Cs2CaMnBr6 [P-3m1] by r²SCAN+U+rVV10 → Br-site V_zz 9.44 ×10²¹ V/m², η of the EFG at Br 0.73, magnitude of the Br quadrupole coupling constant 70.4 MHz, highest nuclear quadrupole resonance frequency of bromine 38.2 MHz
PtSSe [P-3m1, no. 164], 2D slab, 4-layer stack by rVV10 → cleavage energy 0.49 J/m^2